Cr3Si (Pm-3n): theory against experiment

Entropy at 300 K: calculated: PET-OMAD-S (machine-learned potential) 78.2 J/(K mol Cr3Si); DFT-PBEsol 78.52 J/(K mol Cr3Si) | experiment: 85.8 J/(mol K) (standard entropy, cubic, 298 K); 86.3 J/(mol K) (standard entropy, 298 K); 20.96 cal/(mol K) (standard entropy, 298 K); 20.6 cal/(mol K) (standard entropy, 298 K)
Formation energy: calculated: MACE-MPA-0 (a learned potential that was trained on PBE), at its own relaxed structure and not DFT's -0.328 eV/atom; DFT-r2SCAN -0.161 eV/atom; DFT-PBE -0.341 eV/atom; BEEF-vdW, with its ensemble's spread -0.317 eV/atom; PBE0 -0.049 eV/atom; rVV10 -0.283 eV/atom; mBEEF -0.084 eV/atom; rev-vdW-DF2 -0.334 eV/atom; vdW-DF2 -0.138 eV/atom; MACE-MPA-0 (machine-learned potential) -0.328 eV/atom; vdW-DF3-opt2 -0.339 eV/atom; DFT-PBEsol -0.398 eV/atom; HSEsol -0.06 eV/atom; DFT-HSE06 0.442 eV/atom | experiment: -141.5 kJ/mol, or -0.3666 eV/atom (formation enthalpy, 298 K)
Shear modulus: calculated: revPBE 151 GPa; DFT-r2SCAN 160 GPa; AM05 170 GPa; B3LYP 59.7 GPa; DFT-HSE06 71.2 GPa; DFT-PBEsol 167 GPa; optB86b-vdW 158 GPa; optB88-vdW 148 GPa; vdW-DF2 132 GPa; DFT (LDA) 172 GPa; DFT-PBE 155 GPa; OFR2 169 GPa; PET-OMat-S (machine-learned potential) 144.7 GPa; RPBE 149 GPa | experiment: 137 GPa